Computed values

Within r2SCAN+U, orthorhombic KFeF4 (potassium iron fluoride) in Cmcm, No. 63 is found to have a shortest Fe–F bond length of 1.88 Å and a shortest K–F bond length of 2.66 Å.
The (001) facet of monoclinic SrAl2O4 (strontium aluminum oxide) in C2, No. 5 was studied in r²SCAN (remark: from the mean of two faces 1.6 eV apart), where its surface semilocal EA equals 1.93 eV and its VBM depth below vacuum (semi-local functional) equals 6.80 eV.